DFT results

Compound, Symmetry, System, Functional, Remark, Result
Ba8Al10O5(BO3)12, P-1, "K on Ba's site, site 2i at 0.28 0.45 0.86", r²SCAN with HSE06 band edges, further charges may be stable, zero phonon line (electron capture at charge 0) 4.39 eV; relaxation energy (electron capture at charge 0) 1.77 eV; mean phonon energy (electron capture at charge 0) 79 meV; lower bound on the Huang Rhys factor (electron capture at charge 0) 22.2; classical barrier to nonradiative capture (electron capture at charge 0) 0.97 eV; emission peak if radiative (electron capture at charge 0) 2.62 eV
CaBiO(CO3)F, "Pcca, orthorhombic", "vacancy on the O sublattice (VO), site 4d at 0.25 0 0.0", r²SCAN with HSE06 band edges, "further charges may be stable; The perfect crystal gains by a distortion that a defect or a carrier set off in another calculation, so it is probably unstable at 0 K, and these numbers are for the undistorted form", zero phonon line (hole capture at charge 0) 2.56 eV; relaxation energy (hole capture at charge 0) 1.39 eV; mean phonon energy (hole capture at charge 0) 37 meV; classical barrier to nonradiative capture (hole capture at charge 0) 0.25 eV; emission peak if radiative (hole capture at charge 0) 1.17 eV; emission width at 300 K (hole capture at charge 0) 0.68 eV
AgPO3, P21/c, "N on O's site, site 4e at 0.43 0.63 0.29", r²SCAN with HSE06 band edges, further charges may be stable, zero phonon line (electron capture at charge 0) 2.58 eV; relaxation energy (electron capture at charge 0) 0.78 eV; mean phonon energy (electron capture at charge 0) 65 meV; classical barrier to nonradiative capture (electron capture at charge 0) 1.03 eV; emission peak if radiative (electron capture at charge 0) 1.80 eV; emission width at 300 K (electron capture at charge 0) 0.58 eV
Nb2OF8, "P2/c, monoclinic", "vacancy on the F sublattice (VF), site 4g at 0.46 0.1 0.08", r²SCAN+rVV10 with HSE06 band edges, -, zero phonon line (hole capture at charge 0) 4.74 eV; relaxation energy (hole capture at charge 0) 0.75 eV; mean phonon energy (hole capture at charge 0) 64 meV; lower bound on the Huang Rhys factor (hole capture at charge 0) 11.8; classical barrier to nonradiative capture (hole capture at charge 0) 5.30 eV; emission peak if radiative (hole capture at charge 0) 3.99 eV
ZrOS, "P213, cubic", substitutional Al on the Zr site (AlZr), r²SCAN with HSE06 band edges, further charges may be stable, zero phonon line (electron capture at charge 0) 2.80 eV; relaxation energy (electron capture at charge 0) 0.77 eV; mean phonon energy (electron capture at charge 0) 40 meV; lower bound on the Huang Rhys factor (electron capture at charge 0) 19.4; classical barrier to nonradiative capture (electron capture at charge 0) 1.35 eV; emission peak if radiative (electron capture at charge 0) 2.03 eV
LiScO2, "I41/amd, tetragonal", substitutional Mg on the Li site (MgLi), r²SCAN with HSE06 band edges, further charges may be stable, zero phonon line (hole capture at charge 0) 5.27 eV; relaxation energy (hole capture at charge 0) 0.92 eV; mean phonon energy (hole capture at charge 0) 66 meV; lower bound on the Huang Rhys factor (hole capture at charge 0) 13.8; classical barrier to nonradiative capture (hole capture at charge 0) 5.15 eV; emission peak if radiative (hole capture at charge 0) 4.35 eV
Ag2CdSiS4, Pmn21, "F on S's site, site 2a at 0 0.39 0.87", r²SCAN with HSE06 band edges, -, zero phonon line (hole capture at charge -1) 1.31 eV; relaxation energy (hole capture at charge -1) 0.32 eV; mean phonon energy (hole capture at charge -1) 28 meV; lower bound on the Huang Rhys factor (hole capture at charge -1) 11.1; classical barrier to nonradiative capture (hole capture at charge -1) 0.79 eV; emission peak if radiative (hole capture at charge -1) 1.00 eV
fibrous red P, -, P self-interstitial (P_i), r²SCAN+rVV10 with HSE06 band edges, -, zero phonon line (electron capture at charge 0) 1.22 eV; relaxation energy (electron capture at charge 0) 0.64 eV; emission peak if radiative (electron capture at charge 0) 0.58 eV; emission width at 300 K (electron capture at charge 0) 0.44 eV
Ba(PF6)F, "P-1, triclinic", "vacancy on the F sublattice (VF), site 2i at 0.28 0.59 0.59", r²SCAN with HSE06 band edges, -, zero phonon line (hole capture at charge -1) 4.86 eV; relaxation energy (hole capture at charge -1) 2.71 eV; mean phonon energy (hole capture at charge -1) 53 meV; lower bound on the Huang Rhys factor (hole capture at charge -1) 51.1; classical barrier to nonradiative capture (hole capture at charge -1) 0.43 eV; emission peak if radiative (hole capture at charge -1) 2.15 eV
BaSc2Te4, Pnma, "Zr on Sc's site, site 4c at 0.08 0.25 0.9", r²SCAN+rVV10 with HSE06 band edges, -, zero phonon line (hole capture at charge 0) 0.82 eV; relaxation energy (hole capture at charge 0) 0.13 eV; emission peak if radiative (hole capture at charge 0) 0.69 eV; emission width at 300 K (hole capture at charge 0) 0.19 eV
RbZn(HSeO3)2Cl, "P2/c, monoclinic", Cl self-interstitial (Cl_i), r²SCAN with HSE06 band edges, further charges may be stable, zero phonon line (electron capture at charge 0) 4.08 eV; relaxation energy (electron capture at charge 0) 1.66 eV; mean phonon energy (electron capture at charge 0) 49 meV; lower bound on the Huang Rhys factor (electron capture at charge 0) 34.1; classical barrier to nonradiative capture (electron capture at charge 0) 0.88 eV; emission peak if radiative (electron capture at charge 0) 2.42 eV
Y3CuSiS7, "P63, hexagonal", Cu-on-Y antisite defect (CuY), r²SCAN with HSE06 band edges, -, zero phonon line (electron capture at charge -1) 1.38 eV; relaxation energy (electron capture at charge -1) 0.43 eV; emission width at 300 K (electron capture at charge -1) 0.36 eV
TlCuThSe3, "Cmcm, orthorhombic", Th-on-Cu antisite defect (ThCu), r²SCAN+rVV10 with HSE06 band edges, -, zero phonon line (electron capture at charge +3) 1.30 eV; relaxation energy (electron capture at charge +3) 0.37 eV; mean phonon energy (electron capture at charge +3) 16 meV; lower bound on the Huang Rhys factor (electron capture at charge +3) 23.4; classical barrier to nonradiative capture (electron capture at charge +3) 0.58 eV; emission peak if radiative (electron capture at charge +3) 0.93 eV
CaSi2O5, "P-1, triclinic", "vacancy on the Ca sublattice (VCa), site 2i at 0.32 0.96 0.32", r²SCAN with HSE06 band edges, -, zero phonon line (electron capture at charge -1) 5.24 eV
C7H6Cl2N4, "P21/c, monoclinic", "vacancy on the Cl sublattice (VCl), site 4e at 0.21 0.54 0.84", r²SCAN+rVV10 with HSE06 band edges, -, zero phonon line (electron capture at charge +1) 2.79 eV; relaxation energy (electron capture at charge +1) 0.37 eV; mean phonon energy (electron capture at charge +1) 122 meV; classical barrier to nonradiative capture (electron capture at charge +1) 3.95 eV; emission peak if radiative (electron capture at charge +1) 2.42 eV; emission width at 300 K (electron capture at charge +1) 0.51 eV
MgCN2, "R-3m, rhombohedral", interstitial H (H_i), r²SCAN with HSE06 band edges, -, zero phonon line (hole capture at charge 0) 2.96 eV; relaxation energy (hole capture at charge 0) 2.30 eV; mean phonon energy (hole capture at charge 0) 92 meV; lower bound on the Huang Rhys factor (hole capture at charge 0) 24.9; classical barrier to nonradiative capture (hole capture at charge 0) 0.05 eV
KLi2AsSe4, "I-42m, tetragonal", As-on-Li antisite defect (AsLi), r²SCAN+rVV10 with HSE06 band edges, further charges may be stable, zero phonon line (hole capture at charge 0) 1.00 eV; relaxation energy (hole capture at charge 0) 0.43 eV; mean phonon energy (hole capture at charge 0) 19 meV; lower bound on the Huang Rhys factor (hole capture at charge 0) 22.9; classical barrier to nonradiative capture (hole capture at charge 0) 0.18 eV; emission peak if radiative (hole capture at charge 0) 0.56 eV
orthoenstatite-type MgGeO3, -, O self-interstitial (O_i), r²SCAN with HSE06 band edges, -, zero phonon line (hole capture at charge -1) 2.50 eV; relaxation energy (hole capture at charge -1) 1.68 eV; emission peak if radiative (hole capture at charge -1) 0.82 eV; emission width at 300 K (hole capture at charge -1) 0.73 eV
SrLaInO4, "Pca21, orthorhombic", vacancy on the In sublattice (VIn), r²SCAN with HSE06 band edges, further charges may be stable, zero phonon line (electron capture at charge -2) 2.80 eV; relaxation energy (electron capture at charge -2) 1.17 eV; mean phonon energy (electron capture at charge -2) 49 meV; lower bound on the Huang Rhys factor (electron capture at charge -2) 23.9; classical barrier to nonradiative capture (electron capture at charge -2) 0.57 eV; emission peak if radiative (electron capture at charge -2) 1.63 eV
Al2S3, I41/amd, "Be on Al's site, site 8e at 0 0.25 0.2", r²SCAN with HSE06 band edges, further charges may be stable, zero phonon line (electron capture at charge 0) 2.04 eV; relaxation energy (electron capture at charge 0) 0.88 eV; mean phonon energy (electron capture at charge 0) 40 meV; lower bound on the Huang Rhys factor (electron capture at charge 0) 22.1; classical barrier to nonradiative capture (electron capture at charge 0) 0.38 eV; emission peak if radiative (electron capture at charge 0) 1.16 eV
Sr2P2S6, "P21/c, monoclinic", vacancy on the P sublattice (VP), r²SCAN with HSE06 band edges, further charges may be stable, zero phonon line (electron capture at charge 0) 2.25 eV; relaxation energy (electron capture at charge 0) 1.33 eV; mean phonon energy (electron capture at charge 0) 22 meV; classical barrier to nonradiative capture (electron capture at charge 0) 0.16 eV; emission peak if radiative (electron capture at charge 0) 0.93 eV; emission width at 300 K (electron capture at charge 0) 0.64 eV
Sr3MoO6, "P21/c, monoclinic", "Mo-on-Sr antisite defect (MoSr), site 2a at 0 0 0", r²SCAN with HSE06 band edges, further charges may be stable, zero phonon line (electron capture at charge +5) 2.51 eV; relaxation energy (electron capture at charge +5) 0.39 eV; mean phonon energy (electron capture at charge +5) 37 meV; classical barrier to nonradiative capture (electron capture at charge +5) 2.92 eV; emission peak if radiative (electron capture at charge +5) 2.12 eV; emission width at 300 K (electron capture at charge +5) 0.36 eV
Sr3GaN3, "P63/m, hexagonal", Ga self-interstitial (Ga_i), r²SCAN with HSE06 band edges, further charges may be stable, zero phonon line (electron capture at charge +2) 1.01 eV; relaxation energy (electron capture at charge +2) 0.28 eV; mean phonon energy (electron capture at charge +2) 46 meV; lower bound on the Huang Rhys factor (electron capture at charge +2) 6.0; classical barrier to nonradiative capture (electron capture at charge +2) 0.49 eV; emission peak if radiative (electron capture at charge +2) 0.74 eV
AgVO3·H2O, "Pnma, orthorhombic", "substitutional Cl on the O site (Cl_O), site 4c at 0.2 0.25 0.23", r²SCAN+rVV10 with HSE06 band edges, further charges may be stable, zero phonon line (hole capture at charge 0) 1.85 eV; relaxation energy (hole capture at charge 0) 0.60 eV; mean phonon energy (hole capture at charge 0) 107 meV; emission peak if radiative (hole capture at charge 0) 1.25 eV; emission width at 300 K (hole capture at charge 0) 0.61 eV